Computed values

Task: estimate the DFT-r2SCAN result for ε-VO(PO4) (space group Cc).
Answer: conventional cell volume 326.8 Å³ and number of atoms in the cell 28

Q: What does OFR2 give for Au2InSnBiSb (space group P-4m2)?
A: The volume of the conventional unit cell is 153.4 Å³, the number of atoms in the cell is 6 and the volume per atom is 25.56 Å³.